Zn7Se4S2Te in No. 8; DFT-r2SCAN; formation energy -0.83 eV/atom
MoSb4O12 in No. 139; r2SCAN+U and HSE06; static dielectric constant 12.0
Sc4PtAl3 in No. 123; DFT-r2SCAN; width of hyperbolic range 0.00 eV; mean interband ε2 from 800 to 2500 nm 28
Y2CoPt3Ge4 in P-4m2; DFT-r2SCAN; resistivity times mean free path along worst axis 22.3 ×10⁻¹⁶ Ω m²